1. La<sub>4</sub>SnSbTe<sub>2</sub> (P2/m, no. 10): r2SCAN+rVV10 permittivity at 633 nm (ε1) 8.0, permittivity at 633 nm (ε2) 7.9
2. BaCuP (P6<sub>3</sub>/mmc, no. 194): r²SCAN permittivity at 633 nm (ε1) 13, permittivity at 633 nm (ε2) 12
3. CaPt<sub>2</sub>ZnAl (I-4m2, no. 119): r²SCAN permittivity at 633 nm (ε1) -7.4, permittivity at 633 nm (ε2) 15
4. SrYSi<sub>3</sub> (Cmcm, no. 63): r²SCAN permittivity at 633 nm (ε1) -4.8, permittivity at 633 nm (ε2) 13
5. Lu<sub>2</sub>ReC<sub>2</sub> (Pnma, no. 62): r²SCAN permittivity at 633 nm (ε1) 7.5, permittivity at 633 nm (ε2) 15
6. LaPdScS<sub>3</sub> (P2<sub>1</sub>/m, no. 11): r²SCAN permittivity at 633 nm (ε1) 11, permittivity at 633 nm (ε2) 4.2
7. NbPtGa<sub>2</sub> (P4/mmm, no. 123): r²SCAN permittivity at 633 nm (ε1) 5.7, permittivity at 633 nm (ε2) 19
8. Ca<sub>2</sub>Cu<sub>3</sub>In (Fmmm, no. 69): r²SCAN permittivity at 633 nm (ε1) -10, permittivity at 633 nm (ε2) 6.7
9. Ti<sub>3</sub>Mn<sub>3</sub>SiAs<sub>2</sub> (P-62m, no. 189): r²SCAN permittivity at 633 nm (ε1) 0.71, permittivity at 633 nm (ε2) 27